First-principles data

| compound | symmetry | theory | largest atomic magnetic moment [μ_B] | magnetic polarization J [T] | spin polarization ratio at the Fermi energy (absolute value) [%] | energy by which FM order is favored over the best competing order [meV per magnetic atom] |
|---|---|---|---|---|---|---|
| Mn6Si2B | P-62m, No. 189 | r2SCAN | 3.05 | 1.92 | 1 | 32 |
| Mn3Pd5Sn2 | R-3m, No. 166 | r2SCAN | 4.25 | 0.63 | 7 | -13 |
| Fe2NiPd | P4/mmm, No. 123 | r2SCAN | 3.10 | 1.65 | 57 | 16 |
| Fe8Al3 | R-3m, No. 166 | PBEsol | 2.33 | 1.46 | 23 | 12 |